Simulation summary

Within HSE06, rhombohedral Sc8CSe3S3 (space group R-3m, rhombohedral) is found to have a theoretical band gap of 0.0 eV. Within r2SCAN, La2Ni3As4 (space group P-4m2) is found to have an electrons per atom (filled shells, La 5d) of 2.2, an electrons per atom (filled shells, La 4f) of 0.2, a band centre from the Fermi level (filled shells, La 4f) of -1.91 eV, an electrons per atom (filled shells, Ni 3d) of 8.9, a band centre from the Fermi level (filled shells, Ni 3d) of -2.02 eV and an electrons per atom (filled shells, As 4s) of 1.6. Within HSE06 + SOC, an In0.3125Ga0.6875As0.5Sb0.5/MgS0.4375Se0.1875Te0.375 heterostructure on a (110) InP substrate is found to have a hole barrier from the first layer into the second of 1.611 eV, a theoretical first layer's gap of 0.533 eV and a theoretical second layer's gap of 2.874 eV. tetragonal NbPd9Sn2 (space group P4/mmm, tetragonal) was studied in r2SCAN, where its volume equals 16 Å³/atom.